First-principles data

According to HSE06+D3(BJ), monoclinic ordered GaSbSe0.5S0.5Te2 in P2/m has a unit cell volume (10 atoms) of 257.3 Å³.
At the DFT-HSE06 level, orthorhombic Sn3FeMn2 in Cmmm (remark: doubtful) shows a unit cell volume (Z = 2) of 253.8 Å³.
At the DFT (LDA) level, hexagonal diamond Si in P63/mmc shows a unit cell volume of 78.92 Å³ and a number of atoms in the cell of 4.
According to DFT-r2SCAN, orthorhombic AlMg2Sr in Cmcm has a unit cell volume (16 atoms) of 440.2 Å³.
According to r2SCAN+rVV10, Ba2ZnO3 in C2/c has a unit cell volume (Z = 8) of 822.7 Å³.
According to DFT-r2SCAN, trigonal Al3BP3Sb in P3m1 has a unit cell volume (8 atoms) of 161.9 Å³.
According to DFT-r2SCAN, tetragonal Ir4Ru4Pr3CsSi8 in P4/mmm has a unit cell volume (20 atoms) of 385.2 Å³.
According to r2SCAN+D3(BJ), trigonal ordered W0.5Mo0.5S1.5Te0.5 in P3m1 has a unit cell volume of 117.2 Å³, a number of atoms in the cell of 6 and a volume per atom of 19.53 Å³.
At the DFT-PBE level, rutile HfO2 in P42/mnm shows a unit cell volume (Z = 2) of 76.83 Å³.
According to r2SCAN-L, tetragonal In5N2As3 in I-4m2 has a unit cell volume of 453.6 Å³, a number of formula units Z of 2 and a volume per atom of 22.68 Å³.
According to DFT-r2SCAN, TiRu3O8 in Immm has a unit cell volume (Z = 2) of 253.4 Å³.
At the DFT-r2SCAN level, γ-NiZrH3 shows a unit cell volume (Z = 4) of 157.6 Å³.
At the DFT-PBE level, cubic AgK3Br4 in Pm-3m shows a unit cell volume (Z = 1) of 271.5 Å³.
According to DFT-PBEsol, tetragonal RhNiCa2H5 in P4/mmm has a unit cell volume of 89.01 Å³ and a number of formula units Z of 1.
According to SCAN, trigonal PbMgSe2 in P-3m1 has a unit cell volume (4 atoms) of 99.88 Å³.
According to MACE-MPA-0 (machine-learned potential), cubic Fe4RuNb in F-43m has a unit cell volume of 309.7 Å³, a number of atoms in the cell of 24 and a volume per atom of 12.90 Å³.
At the DFT-r2SCAN level, rhombohedral Au2SrLi2Sb2 in R-3m shows a unit cell volume (hexagonal axes, 21 atoms) of 486.4 Å³ and a volume per atom of 23.16 Å³.
According to DFT-PBEsol, rhombohedral bismuth has a unit cell volume (hexagonal axes, 6 atoms) of 206.3 Å³.
At the DFT-PBEsol level, tetragonal NiNb4Zr4 in I4/mmm shows a unit cell volume (18 atoms) of 333.8 Å³.
At the DFT-r2SCAN level, BaZn(PO4)F in Pna21 shows a unit cell volume (Z = 4) of 508.5 Å³.
At the DFT-PBEsol level, tetragonal Sr2Ba2SO3 in I4/mmm shows a unit cell volume (Z = 2) of 353.8 Å³.
According to MACE-MPA-0 (machine-learned potential), Ca4Co in Pm-3m has a unit cell volume of 171.9 Å³ and a number of formula units Z of 1.
At the r2SCAN+D3(BJ) level, VTaCTe2 in P3m1 shows a unit cell volume (Z = 1) of 92.01 Å³.
According to DFT-r2SCAN, LiRuIn2 in Fm-3m has a unit cell volume (Z = 4) of 270.1 Å³ and a volume per atom of 16.88 Å³.
At the DFT-r2SCAN level, tetragonal SrN2 (strontium diazenide) in I4/mmm shows a unit cell volume of 92.52 Å³ and a number of atoms in the cell of 6.
According to DFT-r2SCAN, orthorhombic Bi3SbS6 in Cmc21 has a unit cell volume of 1082 Å³, a number of atoms in the cell of 40 and a volume per atom of 27.05 Å³.
According to MS-PBEl, tetragonal PtTa in P4/nmm has a unit cell volume (4 atoms) of 65.80 Å³.
According to HISS, tetragonal CuRh2W in I4/mmm has a unit cell volume of 107.2 Å³ and a number of formula units Z of 2.
At the MACE-MPA-0 (machine-learned potential) level, PbAgO2 in P4/mmm shows a unit cell volume of 63.28 Å³ and a number of formula units Z of 1.
At the r2SCAN+rVV10 level, tetragonal CdCuAgSiTe4 in I-4 shows a unit cell volume (Z = 2) of 466.7 Å³ and a volume per atom of 29.17 Å³.
At the DFT-PBEsol level, tetragonal NiCoHfSi2 in I-4m2 shows a unit cell volume of 130.8 Å³ and a number of atoms in the cell of 10.
At the MACE-MPA-0 (machine-learned potential) level, cubic ordered AlAs0.5Sb0.5 in F-43m shows a unit cell volume of 1687 Å³ and a number of atoms in the cell of 64.